Calculated properties

crystal  symmetry  case  theory  result
rhombohedral PbZrO3  #161  -  r²SCAN  calculated smallest direct gap 3.53 eV
NaLiAl2S4  #156  1/1 superlattice  r²SCAN  volume 22 A^3/atom
C  #166  sheet, thickness of 2 layers  rev-vdW-DF2  energy of cleavage 0.4 J m⁻²
KLaTe4  #125  -  r2SCAN+rVV10  mass density 5.36 g/cm³; atomization energy per atom 3.72 eV atom⁻¹
Cr2OCl2  Fddd  -  r2SCAN+U  mass density 3.36 g/cm³; signed distance to the hull of all other phases (positive above) 51 meV atom⁻¹
rock-salt ScBi  -  -  LDA  volume 25 A^3/atom
ilmenite-type CdGeO3  -  carriers: electrons  PBEsol, with HSE06's band energies  acoustic-phonon resistivity share ρ_ac/ρ for electrons (nearest 5%) 0.0 %; electron density-of-states effective mass (HSE06) 0.24 m_0
In2BP3  #119  -  PBE+D3  C33 154.3 GPa; C44 44.90 GPa; ν_H 0.290; empirical-model Hv 5.910 GPa; polycrystalline longitudinal sound velocity 5.423 km s⁻¹; isotropic aggregate V_S 2.950 km s⁻¹
KAgI2  Cmc21  -  PBEsol  dn_avg/dP 49.84 10⁻³ per GPa; maximum stress-optic constant C 53.42 per TPa; maximum acousto-optic figure of merit M_2 for longitudinal waves 116.34 10⁻¹⁵ s³/kg; largest Brillouin scattering figure of merit n⁷p²/ρv 1115.9 10⁻⁹ m² s/kg
RbK3Ni2C4  P-3m1  -  HSE06  calculated electronic band gap 1.1 eV
NbTiCN  #156  -  PBE  volume 11 A^3/atom
Li5Au5Zn6In4  #82  -  r²SCAN  formation enthalpy -0.4 eV atom⁻¹
NaBiSe2  R-3m  -  PBEsol  calculated lowest direct bandgap 1.219 eV
Li2PbO2  #43  -  HSE06  total magnetic moment per atom 0.0 μ_B/atom
RaHgTeS  #36  gap: own, wavelength: 589, thickness: 500  r2SCAN with independent particles and r2SCAN's gap  ion-clamped dielectric constant within the independent-particle approximation (IPA) 7.76
Ti2VC2Si  #186  -  PBE  volume 12 A^3/atom